Simulation summary

When MnCoSi2 (space group Pmn21) is calculated with DFT (PBE), the ρ is 5.88 g/cm^3, the formation energy with respect to competing phases is 157 meV/atom, the cohesive energy per atom is 4.88 eV per atom and the density of states at the Fermi level is 0.69 per eV per atom. We ran hybrid DFT (HSE06) on Cu2GaMnTe4 (space group I-42m) and found that its ρ is 5.60 g/cm^3. When Ca4Bi2O (space group I4/mmm) is calculated with r2SCAN+rVV10, the ρ is 5.40 g/cm^3, the formation energy with respect to competing phases is -65 meV/atom and the cohesive energy per atom is 4.16 eV per atom. We ran DFT (r2SCAN) on BIr6Lu2 (space group P4/mmm) and found that its ρ is 18.55 g/cm^3, its cohesive energy per atom is 7.08 eV per atom and its density of states at the Fermi level is 0.54 per eV per atom. When Cl3Gd2 (space group C2/m) is calculated with DFT (r2SCAN), the ρ is 5.09 g/cm^3, the formation energy with respect to competing phases is -20 meV/atom and the cohesive energy per atom is 4.52 eV per atom. In experiments on Cl3Gd2 (Cm), the density is 5.21 g/cm³ (single crystal, X-ray density, X-ray diffraction). When Cu2LaLiO4 (space group P42/mmc) is calculated with DFT (r2SCAN), the ρ is 5.93 g/cm^3, the formation energy with respect to competing phases is 63 meV/atom and the cohesive energy per atom is 4.95 eV per atom. When RbSe4Th (space group Cmmm) is calculated with r2SCAN+rVV10, the ρ is 5.61 g/cm^3, the cohesive energy per atom is 4.37 eV per atom and the density of states at the Fermi level is 0.108 per eV per atom. We ran DFT (PBE) on NaSnSbS3 (space group P3m1) and found that its ρ is 4.11 g/cm^3, its formation energy with respect to competing phases is 43 meV/atom and its cohesive energy per atom is 3.26 eV per atom. When Hf4Nb3O18Ta (space group P1) (nonmagnetic calculation) is calculated with r2SCAN+rVV10, the ρ is 9.15 g/cm^3 and the cohesive energy per atom is 7.50 eV per atom. We ran DFT (r2SCAN) on Ruddlesden-Popper Al2La2O7Sr and found that its ρ is 6.09 g/cm^3, its formation energy with respect to competing phases is 5 meV/atom and its cohesive energy per atom is 6.57 eV per atom. When O4PmTa (space group P2/c) is calculated with DFT (r2SCAN), the ρ is 8.28 g/cm^3 and the formation energy with respect to competing phases is -69 meV/atom. We ran DFT (PBE) on LiYMgNiAl2 (space group Cmcm) and found that its ρ is 3.39 g/cm^3, its cohesive energy per atom is 3.56 eV per atom and its density of states at the Fermi level is 0.60 per eV per atom.